DFT results

We ran the study of adsorption in BEEF-vdW (on RPBE's structures) on a (0 1 0)-oriented surface of Nb₇O₈ [Cmmm] (slab: large) and found that its Bayesian error estimate σ for the adsorption energy of hydrogen (BEEF-vdW) is 0.18 eV.
When the (110) surface of ZrTe4 [P4/mcc] is calculated with the study of adsorption in BEEF-vdW (on RPBE's structures), the Bayesian error estimate σ for the adsorption energy of hydrogen (BEEF-vdW) is 0.10 eV, the Bayesian error estimate σ for the adsorption energy of sulfur (BEEF-vdW) is 0.11 eV and the σ_BEEF-vdW(ΔE_ads(H) − ΔE_ads(S)) is 0.13 eV.